DFT results

BaYNiSe<sub>3</sub> (barium yttrium nickel selenide) (Cmcm) was studied in r²SCAN+rVV10, where its ⟨q<sub>Bader</sub>⟩(Ba) equals 1.44 e, its ⟨q<sub>Bader</sub>⟩(Y) equals 1.92 e, its ⟨q<sub>Bader</sub>⟩(Ni) equals 0.31 e and its ⟨q<sub>Bader</sub>⟩(Se) equals -1.22 e.
Within DFT (r2SCAN), La<sub>3</sub>Sc<sub>5</sub>O<sub>12</sub> (lanthanum scandium oxide) (Ia-3d) is found to have a ⟨q<sub>Bader</sub>⟩(La) of 2.17 e, a ⟨q<sub>Bader</sub>⟩(Sc) of 2.04 e and a ⟨q<sub>Bader</sub>⟩(O) of -1.39 e.
elpasolite Rb2KGaF6 (Fm-3m) was studied in DFT (r2SCAN), where its ⟨q<sub>Bader</sub>⟩(Rb) equals 0.92 e, its ⟨q<sub>Bader</sub>⟩(K) equals 0.88 e, its ⟨q<sub>Bader</sub>⟩(Ga) equals 2.18 e and its ⟨q<sub>Bader</sub>⟩(F) equals -0.82 e.
Within r²SCAN+rVV10, La<sub>4</sub>BiSb<sub>2</sub>Te (P2/m) is found to have a ⟨q<sub>Bader</sub>⟩(La) of 1.57 e, a ⟨q<sub>Bader</sub>⟩(Bi) of -1.57 e, a ⟨q<sub>Bader</sub>⟩(Sb) of -1.67 e and a ⟨q<sub>Bader</sub>⟩(Te) of -1.37 e.
Y<sub>6</sub>InGe<sub>2</sub>Te<sub>3</sub> (C2/m) was studied in r²SCAN+rVV10, where its ⟨q<sub>Bader</sub>⟩(Y) equals 1.69 e, its ⟨q<sub>Bader</sub>⟩(In) equals -1.70 e, its ⟨q<sub>Bader</sub>⟩(Ge) equals -2.10 e and its ⟨q<sub>Bader</sub>⟩(Te) equals -1.41 e.
Within DFT (r2SCAN), Sc<sub>3</sub>MgZn<sub>4</sub> intermetallic (I4/mmm) is found to have a ⟨q<sub>Bader</sub>⟩(Sc) of 1.43 e, a ⟨q<sub>Bader</sub>⟩(Mg) of 1.53 e and a ⟨q<sub>Bader</sub>⟩(Zn) of -1.46 e.
Within DFT (r2SCAN), Y3CrC3 (Cmcm) is found to have a ⟨q<sub>Bader</sub>⟩(Y) of 1.74 e, a ⟨q<sub>Bader</sub>⟩(Cr) of 0.62 e and a ⟨q<sub>Bader</sub>⟩(C) of -1.94 e.
ScZr<sub>2</sub>Ga<sub>6</sub> intermetallic (P6/mmm) was studied in DFT (r2SCAN), where its ⟨q<sub>Bader</sub>⟩(Sc) equals 1.50 e, its ⟨q<sub>Bader</sub>⟩(Zr) equals 1.42 e and its ⟨q<sub>Bader</sub>⟩(Ga) equals -0.72 e.
Cu6SnSi (Pmm2) was studied in DFT (r2SCAN), where its ⟨q<sub>Bader</sub>⟩(Cu) equals -0.04 e, its ⟨q<sub>Bader</sub>⟩(Sn) equals 0.26 e and its ⟨q<sub>Bader</sub>⟩(Si) equals -0.02 e.
Within r²SCAN+U, Pu2Br3Cl (C2/m) is found to have a ⟨q<sub>Bader</sub>⟩(Pu) of 1.53 e, a ⟨q<sub>Bader</sub>⟩(Br) of -0.75 e and a ⟨q<sub>Bader</sub>⟩(Cl) of -0.82 e.
Within DFT (r2SCAN), Li5Au6Sn (Immm) is found to have a ⟨q<sub>Bader</sub>⟩(Li) of 0.87 e, a ⟨q<sub>Bader</sub>⟩(Au) of -0.82 e and a ⟨q<sub>Bader</sub>⟩(Sn) of 0.59 e.
Within DFT (r2SCAN), PdAuO2 (C2/m) is found to have a ⟨q<sub>Bader</sub>⟩(Pd) of 1.22 e, a ⟨q<sub>Bader</sub>⟩(Au) of 0.50 e and a ⟨q<sub>Bader</sub>⟩(O) of -0.86 e.
Within DFT (r2SCAN), MgZrZn<sub>3</sub> intermetallic (Cmcm) is found to have a ⟨q<sub>Bader</sub>⟩(Mg) of 1.48 e, a ⟨q<sub>Bader</sub>⟩(Zr) of 1.34 e and a ⟨q<sub>Bader</sub>⟩(Zn) of -0.94 e.
Within DFT (r2SCAN), Cs4AmO5 (I4) is found to have a ⟨q<sub>Bader</sub>⟩(Cs) of 0.83 e, a ⟨q<sub>Bader</sub>⟩(Am) of 2.42 e and a ⟨q<sub>Bader</sub>⟩(O) of -1.14 e.
Within r²SCAN+rVV10, CsKNaSb (cesium potassium sodium antimonide) (P-3m1) is found to have a ⟨q<sub>Bader</sub>⟩(Cs) of 0.62 e, a ⟨q<sub>Bader</sub>⟩(K) of 0.71 e, a ⟨q<sub>Bader</sub>⟩(Na) of 0.75 e and a ⟨q<sub>Bader</sub>⟩(Sb) of -2.09 e.
Within DFT (r2SCAN), CeNiRuGe<sub>2</sub> (cerium nickel ruthenium germanide) (P4/nmm) is found to have a ⟨q<sub>Bader</sub>⟩(Ce) of 1.56 e, a ⟨q<sub>Bader</sub>⟩(Ni) of -0.50 e, a ⟨q<sub>Bader</sub>⟩(Ru) of -0.61 e and a ⟨q<sub>Bader</sub>⟩(Ge) of -0.22 e.
Within r²SCAN+rVV10, Cs6AgAu2Br3 (C2/m) is found to have a ⟨q<sub>Bader</sub>⟩(Cs) of 0.80 e, a ⟨q<sub>Bader</sub>⟩(Ag) of -0.70 e, a ⟨q<sub>Bader</sub>⟩(Au) of -0.79 e and a ⟨q<sub>Bader</sub>⟩(Br) of -0.83 e.
Within r²SCAN+rVV10, Tl2BiSbTe4 (P2/m) is found to have a ⟨q<sub>Bader</sub>⟩(Tl) of 0.44 e, a ⟨q<sub>Bader</sub>⟩(Bi) of 0.81 e, a ⟨q<sub>Bader</sub>⟩(Sb) of 0.66 e and a ⟨q<sub>Bader</sub>⟩(Te) of -0.59 e.
Within DFT (r2SCAN), BaBiO2(NO3) (Cm) is found to have a ⟨q<sub>Bader</sub>⟩(Ba) of 1.66 e, a ⟨q<sub>Bader</sub>⟩(Bi) of 1.83 e, a ⟨q<sub>Bader</sub>⟩(N) of 0.89 e and a ⟨q<sub>Bader</sub>⟩(O) of -0.88 e.
Within DFT (r2SCAN), ScRhIn<sub>2</sub> intermetallic (Cmcm) is found to have a ⟨q<sub>Bader</sub>⟩(Sc) of 1.56 e, a ⟨q<sub>Bader</sub>⟩(Rh) of -1.42 e and a ⟨q<sub>Bader</sub>⟩(In) of -0.07 e.
Within DFT (r2SCAN), MnSi<sub>2</sub> (manganese silicide) (P4/mmm) is found to have a ⟨q<sub>Bader</sub>⟩(Mn) of -0.12 e and a ⟨q<sub>Bader</sub>⟩(Si) of 0.06 e.
Within r²SCAN+rVV10, C<sub>18</sub>H<sub>14</sub>O<sub>3</sub> (P-1) is found to have a ⟨q<sub>Bader</sub>⟩(C) of 0.15 e, a ⟨q<sub>Bader</sub>⟩(H) of 0.05 e and a ⟨q<sub>Bader</sub>⟩(O) of -1.16 e.
Within r²SCAN+rVV10, C<sub>9</sub>H<sub>25</sub>IN<sub>3</sub>NaO (C2/m) is found to have a ⟨q<sub>Bader</sub>⟩(Na) of 0.88 e, a ⟨q<sub>Bader</sub>⟩(C) of 0.32 e, a ⟨q<sub>Bader</sub>⟩(O) of -1.27 e, a ⟨q<sub>Bader</sub>⟩(N) of -1.10 e, a ⟨q<sub>Bader</sub>⟩(H) of 0.06 e and a ⟨q<sub>Bader</sub>⟩(I) of -0.70 e.
K<sub>2</sub>NbI<sub>8</sub> (potassium niobium iodide) (C2/m) was studied in r²SCAN+rVV10, where its ⟨q<sub>Bader</sub>⟩(K) equals 0.84 e, its ⟨q<sub>Bader</sub>⟩(Nb) equals 1.78 e and its ⟨q<sub>Bader</sub>⟩(I) equals -0.43 e.